Crystal, Space group, System, Theory, Remark, Result
GaInZnO₄, "R3m, no. 160", Li atom occupying a Zn lattice site (Li_{Zn}), r2SCAN with HSE06 band edges, -, zero phonon line (electron capture at charge 0) 2.20 eV; relaxation energy (electron capture at charge 0) 0.85 eV; mean phonon energy (electron capture at charge 0) 50 meV; lower bound on the Huang Rhys factor (electron capture at charge 0) 16.9; classical barrier to nonradiative capture (electron capture at charge 0) 0.53 eV; emission peak if radiative (electron capture at charge 0) 1.35 eV
ZnBa₂Sb₂, "Ibam, no. 72", O atom occupying a Sb lattice site (O_{Sb}), r2SCAN+rVV10 with HSE06 band edges, further charges may be stable, zero phonon line (hole capture at charge -1) 0.49 eV; relaxation energy (hole capture at charge -1) 0.29 eV; mean phonon energy (hole capture at charge -1) 11 meV; lower bound on the Huang Rhys factor (hole capture at charge -1) 26.3; classical barrier to nonradiative capture (hole capture at charge -1) 0.03 eV
AgBaTeF, "P4/nmm, no. 129", N atom occupying a Te lattice site (N_{Te}), r2SCAN+rVV10 with HSE06 band edges, further charges may be stable, zero phonon line (electron capture at charge 0) 1.70 eV; relaxation energy (electron capture at charge 0) 0.49 eV; mean phonon energy (electron capture at charge 0) 13 meV; lower bound on the Huang Rhys factor (electron capture at charge 0) 37.8; classical barrier to nonradiative capture (electron capture at charge 0) 0.75 eV; emission peak if radiative (electron capture at charge 0) 1.21 eV
tetragonal SiS₂, -, F atom occupying a S lattice site (F_{S}), r2SCAN with HSE06 band edges, -, zero phonon line (electron capture at charge +1) 2.16 eV; relaxation energy (electron capture at charge +1) 1.75 eV; mean phonon energy (electron capture at charge +1) 15 meV; lower bound on the Huang Rhys factor (electron capture at charge +1) 117.0; classical barrier to nonradiative capture (electron capture at charge +1) 0.02 eV
ZnMgSe₂, "Pmn2₁, no. 31", "Se vacancy (V_{Se}), 2a (0, 0.38, 0.26)", r2SCAN+rVV10 with HSE06 band edges, further charges may be stable, zero phonon line (electron capture at charge +1) 1.73 eV; relaxation energy (electron capture at charge +1) 1.36 eV; mean phonon energy (electron capture at charge +1) 12 meV; lower bound on the Huang Rhys factor (electron capture at charge +1) 109.5; classical barrier to nonradiative capture (electron capture at charge +1) 0.03 eV
SrN₂O₆, "Pa3̄, no. 205", Li atom occupying a Sr lattice site (Li_{Sr}), r2SCAN with HSE06 band edges, further charges may be stable, zero phonon line (electron capture at charge 0) 3.44 eV; relaxation energy (electron capture at charge 0) 1.05 eV; mean phonon energy (electron capture at charge 0) 81 meV; classical barrier to nonradiative capture (electron capture at charge 0) 1.35 eV; emission peak if radiative (electron capture at charge 0) 2.39 eV; emission width at 300 K (electron capture at charge 0) 0.72 eV
AlLiSi₂O₆, "C2/c, no. 15", Li vacancy (V_{Li}), r2SCAN with HSE06 band edges, further charges may be stable, zero phonon line (electron capture at charge 0) 5.81 eV; relaxation energy (electron capture at charge 0) 1.54 eV; mean phonon energy (electron capture at charge 0) 85 meV; lower bound on the Huang Rhys factor (electron capture at charge 0) 18.0; classical barrier to nonradiative capture (electron capture at charge 0) 2.97 eV; emission peak if radiative (electron capture at charge 0) 4.27 eV
YSi₃N₅, "P2₁2₁2₁, no. 19", "N-on-Si antisite (N_{Si}), 4a (0.03, 0.66, 0.84)", r2SCAN with HSE06 band edges, further charges may be stable, zero phonon line (electron capture at charge +1) 2.88 eV; relaxation energy (electron capture at charge +1) 0.76 eV; mean phonon energy (electron capture at charge +1) 98 meV; classical barrier to nonradiative capture (electron capture at charge +1) 1.48 eV; emission peak if radiative (electron capture at charge +1) 2.12 eV; emission width at 300 K (electron capture at charge +1) 0.66 eV
Bi₃TeO₉B, "P6₃, no. 173", O interstitial (Oᵢ), r2SCAN with HSE06 band edges, -, zero phonon line (electron capture at charge 0) 2.14 eV; relaxation energy (electron capture at charge 0) 2.46 eV
ZnMg₃O₄, "Cmmm, no. 65", Zn vacancy (V_{Zn}), r2SCAN with HSE06 band edges, -, zero phonon line (electron capture at charge -1) 3.92 eV; relaxation energy (electron capture at charge -1) 1.23 eV; mean phonon energy (electron capture at charge -1) 63 meV; lower bound on the Huang Rhys factor (electron capture at charge -1) 19.5; classical barrier to nonradiative capture (electron capture at charge -1) 1.48 eV; emission peak if radiative (electron capture at charge -1) 2.70 eV
RhInSr₃O₆, "R3̄c, no. 167", Li atom occupying a Sr lattice site (Li_{Sr}), r2SCAN with HSE06 band edges, further charges may be stable, zero phonon line (electron capture at charge 0) 2.48 eV; relaxation energy (electron capture at charge 0) 0.66 eV; mean phonon energy (electron capture at charge 0) 60 meV; lower bound on the Huang Rhys factor (electron capture at charge 0) 11.1; classical barrier to nonradiative capture (electron capture at charge 0) 1.25 eV; emission peak if radiative (electron capture at charge 0) 1.82 eV
CdMg₄S₅, "I4̄m2, no. 119", S interstitial (Sᵢ), r2SCAN with HSE06 band edges, -, zero phonon line (electron capture at charge +1) 3.02 eV; relaxation energy (electron capture at charge +1) 0.46 eV; mean phonon energy (electron capture at charge +1) 39 meV; lower bound on the Huang Rhys factor (electron capture at charge +1) 11.7; classical barrier to nonradiative capture (electron capture at charge +1) 3.57 eV; emission peak if radiative (electron capture at charge +1) 2.56 eV